## non-crystalline Zr₀.₆₃Ta₀.₃₇
r2SCAN meta-GGA results
remark: a learned potential made the glass; some cells are partly ordered
resistivity ρ at 300 K (Kubo-Greenwood): 135 μΩ cm

## Ba2Ag4In3Sn (P-4m2), (001) surface, ending in In over 2 Ag
r2SCAN meta-GGA results
WF: 3.97 eV

## C₄N₅S₃ (P-1)
HSE06 hybrid DFT results
size of the largest magnetic moment inside any nitrogen atomic sphere: 0.26 Bohr magnetons

## Hf₃Ru₄P₄ (Immm)
r2SCAN meta-GGA results
DOS at the Fermi level: 0.41 per eV per atom

## LaAm₂N₃ (C2/m)
r2SCAN meta-GGA results
DOS at the Fermi level (SOC included): 0.80 per eV per atom

## LaMg9Pd3 (C2/m)
r2SCAN meta-GGA results
unscreened intraband plasma energy: 3.69 eV
minimum principal-axis bare plasma energy ħω_p,min: 3.43 eV
lowest plasmon energy ħω_pl: 10.63 eV
localized surface plasmon resonance quality factor −ε_1/ε_2 at 633 nm: 0.89
solar absorptance of an opaque sample: 27 %
visible transmittance T_vis at a film thickness of 10 nm: 34 %

## CaLaNi₂Ge₄ (Amm2)
r2SCAN meta-GGA results
ratio of absorption cross-section to particle volume for a small sphere suspended in water at wavelengths of 400 to 700 nm: 17 μm²/μm³
ratio of absorption cross-section to particle volume for a small sphere suspended in water at wavelengths of 700 to 1350 nm: 8.2 μm²/μm³

## NiAu4Cu3 (Pmmm)
PET-OMat-S (machine-learned potential) results
B_0: 145 GPa

## CuN₄O₁₀ (P2₁/m)
HSE06 hybrid DFT results
size of the largest magnetic moment inside any copper atomic sphere: 0.76 Bohr magnetons

## CuPt₂S₄(010) (P2/m), Cu₂S₂ termination above Pt, from the bulk band edges
HSE06 hybrid DFT results
valence band maximum below the vacuum level: 6.34 eV

## Sc₂MnSnC (P4/mmm)
r2SCAN meta-GGA results
absolute local spin moment on Mn including SOC: 3.35 Bohr magnetons

## non-crystalline calcium-zirconium-copper (40 at.% Ca, 40 at.% Zr and 20 at.% Cu)
r2SCAN meta-GGA results
remark: a learned potential made the glass; the alloy has partly unmixed
density: 3.88 g/cm^3

## Lu₆NpO₁₂ (R-3)
r2SCAN meta-GGA results
net magnetic moment μ: 0.05 μ_B/atom

## CaGe(SO4)3 (R3c)
HSE06 hybrid DFT results
calculated minimum direct band gap: 4.70 eV
calculated SOC-corrected band gap: 4.70 eV

## PaSn4S7 (Cm)
r2SCAN+rVV10 results
average volume of protactinium atoms by Bader partitioning: 18.9 Å3
average volume of tin atoms by Bader partitioning: 22.8 Å3
average volume of sulfur atoms by Bader partitioning: 28.4 Å3

## defect chalcopyrite ZnGa2Se4 (I-4), F on Se's site, in the growth that favours it most
r2SCAN with HSE06 band edges results
remark: further charges may be stable
ΔH_f (E_F = E_VBM + E_g/2): 1.22 eV